{"compound": "YHfFe4", "space_group": "#216", "method": "DFT (PBE)", "volume of the conventional unit cell (24 atoms) [Å³]": 362.6}
{"compound": "hcp In", "method": "DFT-LDA", "volume of the conventional unit cell [Å³]": 49.40, "number of atoms in the cell": 2}
{"compound": "Ba4Sb2Te", "space_group": "#122", "method": "r2SCAN+rVV10", "volume of the conventional unit cell (Z = 4) [Å³]": 1139}
{"compound": "zinc blende GaSb", "method": "HSE06+D3", "volume of the conventional unit cell [Å³]": 221.4, "number of formula units Z": 4}
{"compound": "Tl3PS4", "space_group": "#62", "method": "revPBE+D3", "remark": "D3 may have made this false", "volume of the conventional unit cell [Å³]": 1048, "number of formula units Z": 4}
{"compound": "AuFeTe2", "space_group": "#164", "method": "DFT (PBE)", "volume of the conventional unit cell (4 atoms) [Å³]": 86.53}
{"compound": "RbNaZn2Sb2", "space_group": "P-3m1", "method": "PBEsol+D3", "remark": "doubtful: it relaxed to a cell whose proportions differ from the given one's by over 8%", "volume of the conventional unit cell [Å³]": 161.2, "number of formula units Z": 1, "volume per atom [Å³]": 26.87}
{"compound": "CoPd2", "space_group": "#71", "method": "SevenNet-0 (machine-learned potential)", "volume of the conventional unit cell (Z = 2) [Å³]": 85.20, "volume per atom [Å³]": 14.20}